DFT results

FePd5 (P-62m) was studied in r2SCAN, where its rms thermal displacement of Fe atoms parallel to c at 298 K equals 0.088 Å, its rms vibrational amplitude of iron in a direction perpendicular to c at 298 K equals 0.091 Å, its rms thermal displacement of Pd atoms parallel to c at 298 K equals 0.076 Å and its rms vibrational amplitude of palladium in a direction perpendicular to c at 298 K equals 0.076 Å.